DFT results

ZnSiN2 (R-3m, #166) by PET-MAD-S 1.6 (machine-learned potential) -> unit-cell volume (hexagonal axes) 102.0 Å³, number of formula units Z 3
FePtPd6 (P4/mmm, #123) by EAM (force field) -> cell volume V (Z = 1) 114.5 Å³, volume per atom 14.31 Å³
NaBiSI2 (Cmcm, #63) by r2SCAN meta-GGA -> unit cell volume 650.0 Å³, number of formula units Z 4
alpha-Ag3VO4 by revPBE -> unit cell volume (32 atoms) 536.6 Å³, volume per atom 16.77 Å³
NdMg2Ni (Cmcm, #63) by r2SCAN meta-GGA -> unit cell volume 345.6 Å³, number of atoms in the cell 16, volume per atom 21.60 Å³
NaLi5O6 (Cm, #8) by GGA-PBEsol -> cell volume V (Z = 2) 226.6 Å³
ScTc2 (Fd-3m, #227) by r2SCAN meta-GGA -> cell volume 402.7 Å³, number of formula units Z 8
Cd2SnO4 (Pbam) by vdW-DF3-opt2 -> unit cell volume 179.6 Å³, number of formula units Z 2
MoRu2Ni (P-6m2) by WC -> unit-cell volume 53.26 Å³, number of formula units Z 1, volume per atom 13.32 Å³
I2BrF (C2/m) by BEEF-vdW -> unit cell volume 649.9 Å³, number of formula units Z 4
TlSnI3 (R-3, #148) by DFT-LDA -> volume of the conventional unit cell (hexagonal axes) 1253 Å³, number of atoms in the cell 30
Ti3Pd2CuO (Fd-3m, #227) by r2SCAN meta-GGA -> volume of the conventional unit cell (Z = 16) 1494 Å³
TaI4Br (C2/c, #15) by r2SCAN+D4 -> unit cell volume 995.5 Å³, number of atoms in the cell 24
GeSi3 (R3m, #160) by SevenNet-0 (machine-learned potential) -> unit-cell volume (hexagonal axes) 253.5 Å³, number of formula units Z 3, volume per atom 21.12 Å³
ScHO2 (R-3m, #166) by rev-vdW-DF2 -> cell volume (hexagonal axes) 121.1 Å³, number of formula units Z 3
ZrHgCdIn (Pmmm, #47) by GGA-PBE -> unit cell volume 87.16 Å³, number of atoms in the cell 4